Simulation summary

## ZnInAsSe (R3m)
an independent-particle absorption spectrum (r2SCAN+rVV10, shifted to G0W0's gap) results
photon energy at which absorption reaches 1 per μm: 1.21 eV
long-wave birefringence by independent particles: 0.051
spread of the onset of absorption between polarisations: 0.39 eV
long-wave refractive index by independent particles: 2.87
electronic permittivity by independent particles: 8.21
calculated height of the onset of absorption above the band gap: 0.05 eV

## calcium zirconium borate (CaZr(BO3)2) (R-3, #148)
r2SCAN with independent particles and HSE06's gap, where absorption reaches 1 per μm results
photon energy at which absorption reaches 1 per μm: 6.38 eV